Calculated properties

- mullite-type Bi2Fe4O9: LAK (remark: in its own antiferromagnetic order) magnetic moment 0.00 μB/formula unit
- trigonal Cs2TeO3 (caesium tellurite) (space group P321): HSE net magnetic moment 0.00 μB/formula unit
- rhombohedral BaReF6 (space group R-3m): r²SCAN magnetic moment 3.00 μB per formula unit
- monoclinic H4FeNiO4 (space group P2/m): LDA (remark: another spin order may be lower) net moment 6.0 μB/formula unit
- tetragonal Mn2FeSe4 (space group I-42m): r²SCAN magnetic moment 4.00 μB per formula unit
- CCl4 (space group Cmcm): r²SCAN+D4 net magnetic moment per f.u. 0.00 μ_B
- orthorhombic MgVO3 (space group Cmcm): r²SCAN total spin moment 0.00 μB/formula unit
- orthorhombic Th2Pd2Sn (space group Immm): r²SCAN net magnetic moment 0.00 μB per formula unit
- hexagonal Ir6Sn5B2 (space group P-62m): r²SCAN total magnetic moment per formula unit 0.00 μB
- orthorhombic Cs4TlBi3 (space group Pmm2): r²SCAN+rVV10 total spin moment 0.00 μB/formula unit
- orthorhombic Ca2MnAg3Ge4 (space group C222): r²SCAN (remark: another spin order may be lower) net magnetic moment 3.85 μB per formula unit
- orthorhombic BiCuNi2O6 (space group Cmmm): r²SCAN+U+rVV10 total moment μ_tot 0.00 μB per formula unit
- rhombohedral NaSr2Zr2Zn8 (space group R3m): r²SCAN+rVV10 net magnetic moment 0.00 μB/formula unit
- orthorhombic TaNbFe2B2 (space group Amm2): r²SCAN magnetic moment 4.34 μB/formula unit
- rhombohedral NaLa2Si2Te2 (space group R-3m): r²SCAN net magnetic moment 0.00 μB per formula unit
- Mg2CrTaN4 (space group P2/m): BEEF-vdW magnetic moment per formula unit 0.00 μB
- monoclinic MgBe2H6 (space group C2/c): r²SCANh net magnetic moment per f.u. 0.00 μ_B
- tetragonal Sr3MgTe4 (space group P4/mmm): r²SCAN+rVV10 net magnetic moment 0.00 μB/formula unit
- tetragonal Fe2PtPdNi2 (space group P4/mmm): r²SCAN+rVV10 (remark: another spin order may be lower) magnetic moment 8.22 μB per formula unit
- triclinic Ca5V2BiO10 (space group P1): r²SCAN (remark: another spin order may be lower) net moment per formula unit 3.01 μB
- hexagonal Mg3B2 (space group P63/mmc): r²SCAN net moment 0.00 μB/formula unit
- cubic LiCdSb (space group F-43m): r²SCAN+rVV10 total magnetic moment per formula unit 0.00 μB
- rhombohedral N2BrCl (space group R3m): r²SCAN+D4 magnetic moment per formula unit 0.00 μB
- MnGeN2 (space group P3m1): LDA (remark: not the ground state) magnetic moment 2.16 μB per formula unit